Calculated properties

1. CdBeTe$_{2}$ (#33): HSE06 hybrid DFT computed minimum vertical gap between the valence and conduction bands 2.73 eV
2. tetragonal ZrO$_{2}$, Fe at an interstitial site: HSE06 hybrid DFT (remark: further charges may be stable) PL band width W(300 K) for electron capture by the +3 state 0.67 eV